First-principles data

TlNpVO6 in C2 by r2SCAN+U => heat of formation -2.37 eV per atom
FeTiSbO6 in P42nm by r2SCAN+U => rms displacement of O along c at 298 K 0.064 Å, 298 K rms displacement ⟨u_⊥c²⟩^(1/2) of oxygen atoms 0.074 Å
CuAg2Zn8 in C2/m by DFT-r2SCAN => ε2^inter(0.5 eV) 69, ε2^inter(0.75 eV) 46, ε2^inter(1 eV) 35, ε2^inter(1.25 eV) 36, ε2^inter(1.5 eV) 32, ε2^inter(2 eV) 20
La2OSeF2 in P63/m, at 600 kelvin by DFT-r2SCAN => median velocity of phonons carrying heat along the best-conducting direction 1.7 km/s, median lifetime of phonons carrying heat along the best-conducting direction 4.1 ps
Mg2CuAu3 in Cmmm by DFT-r2SCAN => plasma energy 7.55 eV, √⟨v_F²⟩ 11.5 ×10⁵ m/s, product of electrical resistivity ρ and carrier mean free path λ 10.4 ×10⁻¹⁶ Ω m², lowest Drude plasma frequency 7.45 eV, plasma frequency along the direction where it is highest 7.75 eV, ρλ product along the best axis 9.87 ×10⁻¹⁶ Ω m²
Rb2Cd2PoO6 in C2/m by DFT-r2SCAN => theoretical direct gap Eg^dir 1.47 eV, theoretical fundamental gap including spin–orbit effects 1.49 eV
La2GeSi in Cmc21 by DFT-r2SCAN => lightness (L*) 72, a* (CIELAB colour) 1, b* coordinate in CIELAB colour space 2, C* value in CIELAB color space 3
TaNb2O6 in P42/mnm, neutral Nb monovacancy, Nb-rich growth conditions by DFT-r2SCAN => unrelaxed formation energy E_f 4.87 eV
InGa4As2P3 in R3m by r2SCAN+SOC => V/N 22.3 Å3/atom
Rb3BaMg2F9 in P-3m1 by DFT-r2SCAN => DOS effective mass md* of the conduction band 0.60 m_0, effective density of states at the conduction band edge at 300 K 1.2e+19 per cm³, energy difference between the first and second conduction bands 1.26 eV, mh* 13 m_0, DOS effective mass m*_DOS (holes) 19 m_0, valence band effective density of states Nv at 300 K 2.1e+21 per cm³
Li5ReN4 in Pmmn, at 600 kelvin by DFT-r2SCAN => lattice heat conductivity 3.9 W m⁻¹ K⁻¹, κ_lat without phonon-isotope scattering 3.9 W m⁻¹ K⁻¹, lattice thermal conductivity at a grain size of 100 nm 3.1 W m⁻¹ K⁻¹, thermal diffusivity α (lattice only) 1.1 mm²/s, heat capacity at constant volume (Cv) 3.48 MJ/(m³ K), heat-capacity-weighted anharmonic phonon linewidth as a percentage of frequency 4.9
lanthanum bismuthide in Fm-3m, electrons as charge carriers by HSE06 with spin–orbit coupling => thermopower S with 1e+18 carriers/cm³ at 600 K -18 μV/K, thermopower S with 1e+19 carriers/cm³ at 600 K -18 μV/K, thermopower S with 1e+20 carriers/cm³ at 600 K -20 μV/K, thermopower S with 1e+21 carriers/cm³ at 600 K -23 μV/K
CsTiCl3 in C2/m by r2SCAN+U+rVV10 => average electron effective mass 15.00 m_0
KEu(SO4)2 in P-1 by DFT-r2SCAN => valence band effective density of states Nv at 300 K 9.7e+20 per cm³, valence-band separation Ev1 − Ev2 within the VBM spin channel 0.01 eV, ΔE to VB top of opposite spin 0.05 eV
LiYTi2O6 in R3, uniaxial strain ∥ [11-20]: +0.5% by DFT-r2SCAN => V/N 10.9 Å3/atom
TiTa2Ge2 in P4/mbm by DFT-r2SCAN => unsigned quadrupole coupling constant (QCC) of Ta 327 MHz, position of the highest-frequency peak in the tantalum NQR spectrum 63.4 MHz, principal component of the electric field gradient at the germanium site 5.60 ×10²¹ V/m², quadrupole asymmetry parameter for germanium 0.10, unsigned quadrupole coupling constant (QCC) of Ge 26.5 MHz, position of the highest-frequency peak in the germanium NQR spectrum 4.42 MHz
Cr3B4 in Immm by DFT-r2SCAN => plasma energy 2.82 eV, √⟨v_F²⟩ 2.38 ×10⁵ m/s, product of electrical resistivity ρ and carrier mean free path λ 15.8 ×10⁻¹⁶ Ω m², lowest Drude plasma frequency 2.34 eV, plasma frequency along the direction where it is highest 3.53 eV, ρλ product along the best axis 9.93 ×10⁻¹⁶ Ω m²
Sr2Ca(BO3)2 in C2/m, p-type conduction by r2SCAN with spin–orbit coupling => thermopower S with 1e+18 carriers/cm³ at 900 K 768 μV/K, thermopower S with 1e+19 carriers/cm³ at 900 K 569 μV/K, thermopower S with 1e+20 carriers/cm³ at 900 K 372 μV/K, thermopower S with 1e+21 carriers/cm³ at 900 K 182 μV/K
Zr2SbAs in R3m by DFT-r2SCAN => ε′(633 nm) 5.7, dielectric loss factor ε″ at 633 nm wavelength 21
zinc-blende SiGe, Ga on the Si site adjacent to an interstitial O atom, ordered mixed crystal by DFT-HSE06 => pair binding energy for EF at the VBM (energy cost of separating the pair) -0.02 eV, pair binding energy for EF at midgap (energy cost of separating the pair) -0.02 eV, pair binding energy for EF at the CBM (energy cost of separating the pair) -0.02 eV, pair binding energy for neutral pair from neutral constituents (energy cost of separating the pair) -0.02 eV
P-3m1 Pr2O3 (0001) on P21/m PbTi3O7 (001) by r2SCAN+rVV10 => work of separation (WoS) 1.78 J/m^2, d_min (film–substrate) 1.85 Å, dipole-induced potential shift at the interface -0.690 eV
YZr3 in P63/mmc, (0001) facet, d_slab = 10.4 Å by DFT-r2SCAN => vacuum work function 3.79 eV
SrRh2InGe in P4/nmm by DFT-r2SCAN => lightness (L*) 79, a* (CIELAB colour) 5, b* coordinate in CIELAB colour space 3, C* value in CIELAB color space 6
scandium digermanide in Cmcm by DFT-r2SCAN => principal component of the electric field gradient at the scandium site -0.64 ×10²¹ V/m², quadrupole asymmetry parameter for scandium 0.73, unsigned quadrupole coupling constant (QCC) of Sc 3.40 MHz, position of the highest-frequency peak in the scandium NQR spectrum 0.688 MHz